Calculated properties

Q: What does r2SCAN+rVV10 give for monoclinic Ba6IrP2Br3 (C2/m, No. 12) (at 600 K)?
A: The frequency below which phonons contribute 50% of κ_L in 100 nm grains is 37 cm^-1 and the frequency below which phonons contribute 90% of κ_L in 100 nm grains is 83 cm^-1.

Q: What does r2SCAN+rVV10 give for NaAg3HfSe4 (P-43m) (at 300 K)?
A: The frequency below which phonons contribute 50% of κ_L in 100 nm grains is 21 cm^-1 and the frequency below which phonons contribute 90% of κ_L in 100 nm grains is 79 cm^-1.

Q: What does DFT (r2SCAN) give for cubic MnV4Se8 (F-43m, No. 216) (at 300 K)?
A: The frequency below which phonons contribute 50% of κ_L in 100 nm grains is 50 cm^-1 and the frequency below which phonons contribute 90% of κ_L in 100 nm grains is 94 cm^-1.

Task: estimate the DFT (r2SCAN) result for rhombohedral CdGaPS (R3m, No. 160) (at 300 K).
Answer: frequency below which phonons contribute 50% of κ_L in 100 nm grains 74 cm^-1 and frequency below which phonons contribute 90% of κ_L in 100 nm grains 135 cm^-1

Task: estimate the r2SCAN+rVV10 result for orthorhombic CaAgTaS4 (Cmcm, No. 63) (at 300 K).
Answer: frequency below which phonons contribute 50% of κ_L in 100 nm grains 43 cm^-1 and frequency below which phonons contribute 90% of κ_L in 100 nm grains 168 cm^-1

Task: estimate the DFT (r2SCAN) result for 8H-ZnS (at 300 K).
Answer: frequency below which phonons contribute 50% of κ_L in 100 nm grains 74 cm^-1 and frequency below which phonons contribute 90% of κ_L in 100 nm grains 142 cm^-1

Task: estimate the DFT (r2SCAN) result for trigonal ZnTiTeO6 (P-31c, No. 163) (at 600 K).
Answer: frequency below which phonons contribute 50% of κ_L in 100 nm grains 85 cm^-1 and frequency below which phonons contribute 90% of κ_L in 100 nm grains 403 cm^-1

Task: estimate the DFT (r2SCAN) result for AgIrTeO6 (P-31c) (at 600 K).
Answer: frequency below which phonons contribute 50% of κ_L in 100 nm grains 58 cm^-1 and frequency below which phonons contribute 90% of κ_L in 100 nm grains 167 cm^-1

Task: estimate the DFT (r2SCAN) result for monoclinic InNbO4 (C2/m, No. 12) (at 300 K).
Answer: frequency below which phonons contribute 50% of κ_L in 100 nm grains 91 cm^-1 and frequency below which phonons contribute 90% of κ_L in 100 nm grains 338 cm^-1

Q: What does r2SCAN+rVV10 give for orthorhombic BaSrMnS3 (Pnma, No. 62) (at 300 K)?
A: The frequency below which phonons contribute 50% of κ_L in 100 nm grains is 56 cm^-1 and the frequency below which phonons contribute 90% of κ_L in 100 nm grains is 131 cm^-1.

Task: estimate the DFT (r2SCAN) result for Pd3(AsO4)2 (P-1) (at 300 K).
Answer: frequency below which phonons contribute 50% of κ_L in 100 nm grains 69 cm^-1 and frequency below which phonons contribute 90% of κ_L in 100 nm grains 168 cm^-1

Task: estimate the DFT (r2SCAN) result for monoclinic RbLu(SO4)2 (P2/c, No. 13) (at 300 K).
Answer: frequency below which phonons contribute 50% of κ_L in 100 nm grains 50 cm^-1

Task: estimate the DFT (r2SCAN) result for rhombohedral MgHfO3 (R-3, No. 148) (at 600 K).
Answer: frequency below which phonons contribute 50% of κ_L in 100 nm grains 77 cm^-1 and frequency below which phonons contribute 90% of κ_L in 100 nm grains 279 cm^-1

Task: estimate the r2SCAN+rVV10 result for monoclinic Sr2GaSiP (P21/m, No. 11) (at 600 K).
Answer: frequency below which phonons contribute 50% of κ_L in 100 nm grains 59 cm^-1 and frequency below which phonons contribute 90% of κ_L in 100 nm grains 121 cm^-1

Q: What does DFT (r2SCAN) give for alpha-Bi2Ti4O11 (at 300 K)?
A: The frequency below which phonons contribute 50% of κ_L in 100 nm grains is 104 cm^-1 and the frequency below which phonons contribute 90% of κ_L in 100 nm grains is 341 cm^-1.

Task: estimate the r2SCAN+U result for rhombohedral NiPtO3 (R-3, No. 148) (at 300 K).
Answer: frequency below which phonons contribute 50% of κ_L in 100 nm grains 94 cm^-1 and frequency below which phonons contribute 90% of κ_L in 100 nm grains 192 cm^-1

Q: What does DFT (r2SCAN) give for cubic Ba2LaAsO6 (Fm-3m, No. 225) (at 600 K)?
A: The frequency below which phonons contribute 50% of κ_L in 100 nm grains is 101 cm^-1 and the frequency below which phonons contribute 90% of κ_L in 100 nm grains is 290 cm^-1.

Task: estimate the r2SCAN+rVV10 result for monoclinic Hg2As3Br (C2/c, No. 15) (at 600 K).
Answer: frequency below which phonons contribute 50% of κ_L in 100 nm grains 32 cm^-1 and frequency below which phonons contribute 90% of κ_L in 100 nm grains 183 cm^-1

Task: estimate the DFT (r2SCAN) result for monoclinic Sr4Ti5Si4O22 (C2/m, No. 12) (at 300 K).
Answer: frequency below which phonons contribute 50% of κ_L in 100 nm grains 80 cm^-1 and frequency below which phonons contribute 90% of κ_L in 100 nm grains 346 cm^-1

Task: estimate the r2SCAN+rVV10 result for hexagonal K6MnSe4 (P63mc, No. 186) (at 300 K).
Answer: frequency below which phonons contribute 50% of κ_L in 100 nm grains 37 cm^-1 and frequency below which phonons contribute 90% of κ_L in 100 nm grains 97 cm^-1

Q: What does r2SCAN+rVV10 give for trigonal Bi2Te3 (P-3m1, No. 164) (at 300 K)?
A: The frequency below which phonons contribute 50% of κ_L in 100 nm grains is 32 cm^-1 and the frequency below which phonons contribute 90% of κ_L in 100 nm grains is 102 cm^-1.

Q: What does r2SCAN+rVV10 give for Ba4As2S (I-42d) (at 300 K)?
A: The frequency below which phonons contribute 50% of κ_L in 100 nm grains is 37 cm^-1 and the frequency below which phonons contribute 90% of κ_L in 100 nm grains is 95 cm^-1.

Task: estimate the DFT (r2SCAN) result for tetragonal Li2BaSiS4 (I-42m, No. 121) (at 300 K).
Answer: frequency below which phonons contribute 50% of κ_L in 100 nm grains 60 cm^-1 and frequency below which phonons contribute 90% of κ_L in 100 nm grains 188 cm^-1

Task: estimate the r2SCAN+U result for monoclinic NiTi2O2(PO4)2 (P21/c, No. 14) (at 600 K).
Answer: frequency below which phonons contribute 50% of κ_L in 100 nm grains 86 cm^-1 and frequency below which phonons contribute 90% of κ_L in 100 nm grains 400 cm^-1